Calculated properties

Calculations on Cs3GaSe3 [P21/c] with r²SCAN+rVV10 yield a Vzz(Ga) of 4.99 ×10²¹ V/m², a gallium electric field gradient (EFG) asymmetry parameter of 0.51, a magnitude of e²qQ/h at the Ga site of 20.6 MHz and a highest-frequency Ga NQR line of 10.7 MHz.
With r2SCAN, we obtain for BaCu2GaGe [P4/nmm] a Vzz(Ba) of 1.77 ×10²¹ V/m², a barium electric field gradient (EFG) asymmetry parameter of 0.00, a magnitude of e²qQ/h at the Ba site of 10.1 MHz, a highest-frequency Ba NQR line of 5.04 MHz, a Vzz(Ga) of -2.72 ×10²¹ V/m² and a gallium electric field gradient (EFG) asymmetry parameter of 0.00.
Calculations on AlNi5Y12 [#71] with r2SCAN yield a Vzz(Al) of 0.67 ×10²¹ V/m², an aluminum electric field gradient (EFG) asymmetry parameter of 0.29, a magnitude of e²qQ/h at the Al site of 2.39 MHz and a highest-frequency Al NQR line of 0.706 MHz.
Calculations on CoGe2La6S14 [#143] with r2SCAN yield a Vzz(Co) of 10.7 ×10²¹ V/m², a cobalt electric field gradient (EFG) asymmetry parameter of 0.00, a magnitude of e²qQ/h at the Co site of 109 MHz and a highest-frequency Co NQR line of 23.4 MHz.
With r²SCAN+rVV10, we obtain for Rb2SSe2Tl2 [#12] a Vzz(Se) of -6.44 ×10²¹ V/m², a selenium electric field gradient (EFG) asymmetry parameter of 0.79, a Vzz(S) of 24.6 ×10²¹ V/m², a sulfur electric field gradient (EFG) asymmetry parameter of 0.05, a magnitude of e²qQ/h at the S site of 41.3 MHz and a highest-frequency S NQR line of 20.7 MHz.
Calculations on Ti4CuC2 [Cmcm] with r2SCAN yield a Vzz(Cu) of -4.04 ×10²¹ V/m², a copper electric field gradient (EFG) asymmetry parameter of 0.37, a magnitude of e²qQ/h at the Cu site of 21.5 MHz, a highest-frequency Cu NQR line of 11.0 MHz, a Vzz(C) of -0.27 ×10²¹ V/m² and a carbon electric field gradient (EFG) asymmetry parameter of 0.60.
Calculations on SrMg2Zn2 [C2/m] with r2SCAN yield a Vzz(Sr) of 5.13 ×10²¹ V/m², a strontium electric field gradient (EFG) asymmetry parameter of 0.93, a magnitude of e²qQ/h at the Sr site of 37.8 MHz, a highest-frequency Sr NQR line of 5.84 MHz, a Vzz(Mg) of -1.38 ×10²¹ V/m² and a magnesium electric field gradient (EFG) asymmetry parameter of 0.17.
With r2SCAN, we obtain for Pd6SiY2 [#225] a Vzz(Y) of 0.00 ×10²¹ V/m², a Vzz(Pd) of -5.45 ×10²¹ V/m², a palladium electric field gradient (EFG) asymmetry parameter of 0.00, a magnitude of e²qQ/h at the Pd site of 87.0 MHz, a highest-frequency Pd NQR line of 26.1 MHz and a Vzz(Si) of 0.00 ×10²¹ V/m².
With r²SCAN+rVV10, we obtain for C7H7N3O [#14] a Vzz(O) of 16.1 ×10²¹ V/m², an oxygen electric field gradient (EFG) asymmetry parameter of 0.90, a magnitude of e²qQ/h at the O site of 9.97 MHz and a highest-frequency O NQR line of 2.68 MHz.
With r2SCAN, we obtain for NASICON-type cesium zirconium phosphate a Vzz(Cs) of -11.2 ×10²¹ V/m², a cesium electric field gradient (EFG) asymmetry parameter of 0.00, a magnitude of e²qQ/h at the Cs site of 0.930 MHz, a highest-frequency Cs NQR line of 0.199 MHz, a Vzz(Zr) of -3.22 ×10²¹ V/m² and a zirconium electric field gradient (EFG) asymmetry parameter of 0.00.
Calculations on Sc3HfPt2 [Pmc21] with r2SCAN yield a Vzz(Hf) of -9.18 ×10²¹ V/m², a magnitude of e²qQ/h at the Hf site of 748 MHz and a highest-frequency Hf NQR line of 155 MHz.
With r²SCAN+U, we obtain for FeInO6Pt [#102] a Vzz(Fe) of 4.11 ×10²¹ V/m², an iron electric field gradient (EFG) asymmetry parameter of 0.52, a Vzz(In) of 7.58 ×10²¹ V/m², an indium electric field gradient (EFG) asymmetry parameter of 0.60, a magnitude of e²qQ/h at the In site of 141 MHz and a highest-frequency In NQR line of 22.9 MHz.